When In1 Mn1 Sc1 Se3 [Cmcm] is calculated with r2SCAN+rVV10, the incompressibility is 32 GPa.
When S2 Sc2 Se1 [C2/m] is calculated with r2SCAN+rVV10, the incompressibility is 62 GPa.